Simulation summary

At the r2SCAN level, InAl3PAs3 (Pmm2) (-1% uniaxial strain along [010]) shows a distance from arsenic to the furthest atom in its first coordination sphere of 2.603 Å and a mean strain normal to the load axis of 0.254 %.
According to r2SCAN, a (0 0 1)-oriented surface of SrRh₂Ge₂ (I4/mmm, tetragonal) (a half layer of Sr termination above Ge) has a specific surface energy of 1.0 J m-2.
According to r2SCAN, Nb2Ru4Zn3 (P-3m1) has a real part of the dielectric function at 633 nm of 17 and an imaginary permittivity ε″ at 633 nm of 40.
According to r2SCAN+U+rVV10, Na₂MnSnCl₆ (R3, rhombohedral) has a Mn-site Vzz of 0.29 ×10²¹ V/m², an EFG asymmetry parameter η at the Mn site of 0.00, a magnitude of CQ(Mn) of 2.30 MHz, a highest Mn NQR frequency of 0.691 MHz, a Sn-site Vzz of 0.86 ×10²¹ V/m² and an EFG asymmetry parameter η at the Sn site of 0.06.
According to r2SCAN, V2PdGa (P4/mmm) has a magnetic moment of 0.0 μ_B/atom.
According to r2SCAN, Zn₈Al (I4/mmm, tetragonal) has a product of resistivity and electron mean free path along the least favourable axis of 13.5 ×10⁻¹⁶ Ω m².
At the r2SCAN level, AgGeSbSe3 (P21/c) shows a compression modulus of 12 GPa.
According to r2SCAN, SrRhGe (P213) has a Ge-site Vzz of 11.3 ×10²¹ V/m², an EFG asymmetry parameter η at the Ge site of 0.00, a magnitude of CQ(Ge) of 53.3 MHz and a highest Ge NQR frequency of 8.89 MHz.